First-principles data

- FrCuCm2S4 (space group Cmcm): r²SCAN+rVV10 shifted to the HSE06 gap computed onset above band gap 0.74 eV, onset of direct absorption at 10 per μm 3.11 eV, direct absorption at 589 nm 0.51 per μm, efficiency of an ideal solar cell 0.5 μm thick by direct absorption 12.9 %
- TlNbK6As4 (space group Pnma): r²SCAN+rVV10 shifted to the HSE06 gap computed onset above band gap 0.07 eV, onset of direct absorption at 10 per μm 1.98 eV, direct absorption at 589 nm 18 per μm, efficiency of an ideal solar cell 0.5 μm thick by direct absorption 24.9 %
- C7H4BrN3O2 (space group P2_1/c): r²SCAN+rVV10 shifted to the HSE06 gap computed onset above band gap 0.00 eV, onset of direct absorption at 10 per μm 2.63 eV, direct absorption at 589 nm 0.00 per μm, efficiency of an ideal solar cell 0.5 μm thick by direct absorption 11.3 %
- Cs2IrO2Cl4 (space group I4/mmm): r²SCAN+rVV10 shifted to the HSE06 gap computed onset above band gap 0.06 eV, onset of direct absorption at 10 per μm 3.76 eV, direct absorption at 589 nm 0.00 per μm, efficiency of an ideal solar cell 0.5 μm thick by direct absorption 6.1 %
- NpCu2Tl2S4 (space group C2/m): r²SCAN shifted to the HSE06 gap computed onset above band gap 0.45 eV, onset of direct absorption at 10 per μm 2.11 eV, direct absorption at 589 nm 9.5 per μm, efficiency of an ideal solar cell 0.5 μm thick by direct absorption 18.5 %
- KTiCl3 (space group P1): r²SCAN+U+rVV10 shifted to the HSE06 gap computed onset above band gap 0.21 eV, direct absorption at 589 nm 0.00 per μm, efficiency of an ideal solar cell 0.5 μm thick by direct absorption 3.3 %
- BiPSe4 (space group C2/c): r²SCAN+rVV10 shifted to the HSE06 gap computed onset above band gap 0.34 eV, onset of direct absorption at 10 per μm 1.94 eV, direct absorption at 589 nm 14 per μm, efficiency of an ideal solar cell 0.5 μm thick by direct absorption 23.8 %
- PtNaRbP2 (space group Cmcm): r²SCAN shifted to the HSE06 gap computed onset above band gap 0.22 eV, onset of direct absorption at 10 per μm 1.66 eV, direct absorption at 589 nm 23 per μm, efficiency of an ideal solar cell 0.5 μm thick by direct absorption 25.1 %
- BaPuO4 (space group Pbcm): r²SCAN shifted to the HSE06 gap computed onset above band gap 0.03 eV, onset of direct absorption at 10 per μm 2.58 eV, direct absorption at 589 nm 0.00 per μm, efficiency of an ideal solar cell 0.5 μm thick by direct absorption 12.1 %
- Na4Ho3TmSe8 (space group R-3m): r²SCAN+rVV10 shifted to the HSE06 gap (remark: 4f levels left out) computed onset above band gap 0.98 eV, onset of direct absorption at 10 per μm 3.70 eV, direct absorption at 589 nm 0.00 per μm, efficiency of an ideal solar cell 0.5 μm thick by direct absorption 0.7 %
- NpBrCl4 (space group P-1): r²SCAN+rVV10 shifted to the HSE06 gap computed onset above band gap 0.06 eV, onset of direct absorption at 10 per μm 2.64 eV, direct absorption at 589 nm 7.6 per μm, efficiency of an ideal solar cell 0.5 μm thick by direct absorption 24.6 %
- NaTl3Pa2Te6 (space group C2/m): r²SCAN+rVV10 shifted to the HSE06 gap computed onset above band gap 0.35 eV, onset of direct absorption at 10 per μm 2.88 eV, direct absorption at 589 nm 1.4 per μm, efficiency of an ideal solar cell 0.5 μm thick by direct absorption 19.6 %
- TbLi2SbSe4 (space group P2/m): r²SCAN shifted to the HSE06 gap (remark: 4f levels left out) computed onset above band gap 0.59 eV, onset of direct absorption at 10 per μm 2.70 eV, direct absorption at 589 nm 0.57 per μm, efficiency of an ideal solar cell 0.5 μm thick by direct absorption 13.0 %
- Na2Nb2MoS6 (space group R32): r²SCAN shifted to the HSE06 gap computed onset above band gap 0.20 eV, onset of direct absorption at 10 per μm 2.34 eV, direct absorption at 589 nm 7.4 per μm, efficiency of an ideal solar cell 0.5 μm thick by direct absorption 25.3 %
- FeHBr4 (space group Cc): r²SCAN+U+rVV10 shifted to the HSE06 gap computed onset above band gap 0.06 eV, onset of direct absorption at 10 per μm 2.93 eV, direct absorption at 589 nm 0.00 per μm, efficiency of an ideal solar cell 0.5 μm thick by direct absorption 7.8 %
- K2AmCl8 (space group C2/m): r²SCAN+rVV10 shifted to the HSE06 gap computed onset above band gap 0.09 eV, onset of direct absorption at 10 per μm 4.11 eV, direct absorption at 589 nm 4.2 per μm, efficiency of an ideal solar cell 0.5 μm thick by direct absorption 22.5 %